With r²SCAN, we obtain for CuP2 (copper phosphide) (P21/c) (evaluated at temperature T = 600 K) an a-axis lattice thermal conductivity of a single 100 nm grain of 1.2 W m⁻¹ K⁻¹, a phonon thermal conductivity in the b direction inside one 100 nm grain of 1.0 W m⁻¹ K⁻¹ and an intragrain lattice thermal conductivity along c for a grain size of 100 nm of 1.2 W m⁻¹ K⁻¹.

With r²SCAN, we obtain for CuMg4O5 (copper magnesium oxide) (C2/m) (evaluated at temperature T = 300 K) an a-axis lattice thermal conductivity of a single 100 nm grain of 6.5 W m⁻¹ K⁻¹, a phonon thermal conductivity in the b direction inside one 100 nm grain of 9.8 W m⁻¹ K⁻¹ and an intragrain lattice thermal conductivity along c for a grain size of 100 nm of 11 W m⁻¹ K⁻¹.

With r2SCAN+rVV10, we obtain for InAsSe (Pnma) (evaluated at temperature T = 300 K) an a-axis lattice thermal conductivity of a single 100 nm grain of 2.3 W m⁻¹ K⁻¹, a phonon thermal conductivity in the b direction inside one 100 nm grain of 6.7 W m⁻¹ K⁻¹ and an intragrain lattice thermal conductivity along c for a grain size of 100 nm of 0.59 W m⁻¹ K⁻¹.

With r²SCAN, we obtain for Li2PdO2 (lithium palladium oxide) (Immm) (evaluated at temperature T = 300 K) an a-axis lattice thermal conductivity of a single 100 nm grain of 24 W m⁻¹ K⁻¹, a phonon thermal conductivity in the b direction inside one 100 nm grain of 7.6 W m⁻¹ K⁻¹ and an intragrain lattice thermal conductivity along c for a grain size of 100 nm of 7.8 W m⁻¹ K⁻¹.

Calculations on Ag2AsPS4 (P1) (at 300 K) with r2SCAN+rVV10 yield an a-axis lattice thermal conductivity of a single 100 nm grain of 0.73 W m⁻¹ K⁻¹, a phonon thermal conductivity in the b direction inside one 100 nm grain of 0.68 W m⁻¹ K⁻¹ and an intragrain lattice thermal conductivity along c for a grain size of 100 nm of 1.2 W m⁻¹ K⁻¹.

Calculations on Ca3Al2As4 (calcium aluminum arsenide) (C2/c) (evaluated at temperature T = 600 K) with r²SCAN yield an a-axis lattice thermal conductivity of a single 100 nm grain of 0.89 W m⁻¹ K⁻¹, a phonon thermal conductivity in the b direction inside one 100 nm grain of 1.1 W m⁻¹ K⁻¹ and an intragrain lattice thermal conductivity along c for a grain size of 100 nm of 0.85 W m⁻¹ K⁻¹.

With r²SCAN, we obtain for La2ScRhO6 (P21/c) (at 600 K) an a-axis lattice thermal conductivity of a single 100 nm grain of 2.0 W m⁻¹ K⁻¹, a phonon thermal conductivity in the b direction inside one 100 nm grain of 2.0 W m⁻¹ K⁻¹ and an intragrain lattice thermal conductivity along c for a grain size of 100 nm of 2.0 W m⁻¹ K⁻¹.

Calculations on K2CoF4 (C2/m) (at 300 K) with r2SCAN+U yield an a-axis lattice thermal conductivity of a single 100 nm grain of 2.0 W m⁻¹ K⁻¹, a phonon thermal conductivity in the b direction inside one 100 nm grain of 2.0 W m⁻¹ K⁻¹ and an intragrain lattice thermal conductivity along c for a grain size of 100 nm of 1.3 W m⁻¹ K⁻¹.

With r2SCAN+rVV10, we obtain for Ag2CuTaTe4 (silver copper tantalum telluride) (P-42m) (evaluated at temperature T = 300 K) an a-axis lattice thermal conductivity of a single 100 nm grain of 1.2 W m⁻¹ K⁻¹, a phonon thermal conductivity in the b direction inside one 100 nm grain of 1.2 W m⁻¹ K⁻¹ and an intragrain lattice thermal conductivity along c for a grain size of 100 nm of 1.6 W m⁻¹ K⁻¹.

With r2SCAN+rVV10, we obtain for RbHoS2 (rubidium holmium sulfide) (R-3m) (evaluated at temperature T = 600 K) an a-axis lattice thermal conductivity of a single 100 nm grain of 2.1 W m⁻¹ K⁻¹, a phonon thermal conductivity in the b direction inside one 100 nm grain of 2.1 W m⁻¹ K⁻¹ and an intragrain lattice thermal conductivity along c for a grain size of 100 nm of 1.1 W m⁻¹ K⁻¹.

Calculations on CuScSeS (C2/m) (at 300 K) with r²SCAN yield an a-axis lattice thermal conductivity of a single 100 nm grain of 1.5 W m⁻¹ K⁻¹, a phonon thermal conductivity in the b direction inside one 100 nm grain of 2.9 W m⁻¹ K⁻¹ and an intragrain lattice thermal conductivity along c for a grain size of 100 nm of 1.5 W m⁻¹ K⁻¹.

Calculations on KMgIrCl6 (potassium magnesium iridium chloride) (P-31c) (evaluated at temperature T = 300 K) with r2SCAN+rVV10 yield an a-axis lattice thermal conductivity of a single 100 nm grain of 1.2 W m⁻¹ K⁻¹, a phonon thermal conductivity in the b direction inside one 100 nm grain of 1.2 W m⁻¹ K⁻¹ and an intragrain lattice thermal conductivity along c for a grain size of 100 nm of 0.49 W m⁻¹ K⁻¹.

Calculations on ZnBeTe2 (zinc beryllium telluride) (Pmc21) (evaluated at temperature T = 300 K) with r2SCAN+rVV10 yield an a-axis lattice thermal conductivity of a single 100 nm grain of 8.7 W m⁻¹ K⁻¹, a phonon thermal conductivity in the b direction inside one 100 nm grain of 6.3 W m⁻¹ K⁻¹ and an intragrain lattice thermal conductivity along c for a grain size of 100 nm of 6.0 W m⁻¹ K⁻¹.

With r²SCAN, we obtain for Li4Ba3As4 (Immm) (at 600 K) an a-axis lattice thermal conductivity of a single 100 nm grain of 0.82 W m⁻¹ K⁻¹, a phonon thermal conductivity in the b direction inside one 100 nm grain of 0.68 W m⁻¹ K⁻¹ and an intragrain lattice thermal conductivity along c for a grain size of 100 nm of 0.49 W m⁻¹ K⁻¹.

With r²SCAN, we obtain for Er2Cu(SO4)2(TeO3)2 (P-1) (evaluated at temperature T = 600 K) an a-axis lattice thermal conductivity of a single 100 nm grain of 1.4 W m⁻¹ K⁻¹, a phonon thermal conductivity in the b direction inside one 100 nm grain of 0.99 W m⁻¹ K⁻¹ and an intragrain lattice thermal conductivity along c for a grain size of 100 nm of 1.0 W m⁻¹ K⁻¹.

With r²SCAN, we obtain for YWN3 (P21/m) (at 600 K) an a-axis lattice thermal conductivity of a single 100 nm grain of 2.4 W m⁻¹ K⁻¹, a phonon thermal conductivity in the b direction inside one 100 nm grain of 5.3 W m⁻¹ K⁻¹ and an intragrain lattice thermal conductivity along c for a grain size of 100 nm of 2.7 W m⁻¹ K⁻¹.

With r2SCAN+rVV10, we obtain for Nd4N2Te3 (Pnma) (evaluated at temperature T = 600 K) an a-axis lattice thermal conductivity of a single 100 nm grain of 0.52 W m⁻¹ K⁻¹, a phonon thermal conductivity in the b direction inside one 100 nm grain of 0.99 W m⁻¹ K⁻¹ and an intragrain lattice thermal conductivity along c for a grain size of 100 nm of 0.55 W m⁻¹ K⁻¹.

Calculations on Ca3SbP (Pnma) (evaluated at temperature T = 600 K) with r2SCAN+rVV10 yield an a-axis lattice thermal conductivity of a single 100 nm grain of 0.71 W m⁻¹ K⁻¹, a phonon thermal conductivity in the b direction inside one 100 nm grain of 0.83 W m⁻¹ K⁻¹ and an intragrain lattice thermal conductivity along c for a grain size of 100 nm of 0.69 W m⁻¹ K⁻¹.

Calculations on Zn2TeS (Cm) (evaluated at temperature T = 300 K) with r²SCAN yield an a-axis lattice thermal conductivity of a single 100 nm grain of 4.1 W m⁻¹ K⁻¹, a phonon thermal conductivity in the b direction inside one 100 nm grain of 5.5 W m⁻¹ K⁻¹ and an intragrain lattice thermal conductivity along c for a grain size of 100 nm of 4.3 W m⁻¹ K⁻¹.

With r2SCAN+rVV10, we obtain for Al2TeS2 (I41md) (at 600 K) an a-axis lattice thermal conductivity of a single 100 nm grain of 1.5 W m⁻¹ K⁻¹, a phonon thermal conductivity in the b direction inside one 100 nm grain of 1.5 W m⁻¹ K⁻¹ and an intragrain lattice thermal conductivity along c for a grain size of 100 nm of 1.6 W m⁻¹ K⁻¹.

Calculations on CaLaAsSe (R3m) (at 300 K) with r2SCAN+rVV10 yield an a-axis lattice thermal conductivity of a single 100 nm grain of 5.4 W m⁻¹ K⁻¹, a phonon thermal conductivity in the b direction inside one 100 nm grain of 5.4 W m⁻¹ K⁻¹ and an intragrain lattice thermal conductivity along c for a grain size of 100 nm of 3.0 W m⁻¹ K⁻¹.

Calculations on Sr2CdUO6 (strontium cadmium uranium oxide) (P21/c) (evaluated at temperature T = 300 K) with r²SCAN yield an a-axis lattice thermal conductivity of a single 100 nm grain of 2.2 W m⁻¹ K⁻¹, a phonon thermal conductivity in the b direction inside one 100 nm grain of 2.1 W m⁻¹ K⁻¹ and an intragrain lattice thermal conductivity along c for a grain size of 100 nm of 2.1 W m⁻¹ K⁻¹.

With r2SCAN+U, we obtain for FeAl2O4 (I41/amd) (at 300 K) an a-axis lattice thermal conductivity of a single 100 nm grain of 9.6 W m⁻¹ K⁻¹, a phonon thermal conductivity in the b direction inside one 100 nm grain of 9.6 W m⁻¹ K⁻¹ and an intragrain lattice thermal conductivity along c for a grain size of 100 nm of 7.8 W m⁻¹ K⁻¹.

With r²SCAN, we obtain for AgCuF4 (silver copper fluoride) (P21/c) (evaluated at temperature T = 300 K) an a-axis lattice thermal conductivity of a single 100 nm grain of 2.4 W m⁻¹ K⁻¹, a phonon thermal conductivity in the b direction inside one 100 nm grain of 2.0 W m⁻¹ K⁻¹ and an intragrain lattice thermal conductivity along c for a grain size of 100 nm of 1.6 W m⁻¹ K⁻¹.